Co3CrO8 (Cc, #9) | r²SCAN+U | largest sphere-integrated spin magnetic moment 1.73 μ_B | splitting between spin-up and spin-down bands averaged over the top 1 eV of filled states 0.046 eV | avg. spin splitting (CBM to CBM + 1 eV) 0.090 eV
CsBa2CoO4 (Cmcm, #63) | r²SCAN+U | largest sphere-integrated spin magnetic moment 2.71 μ_B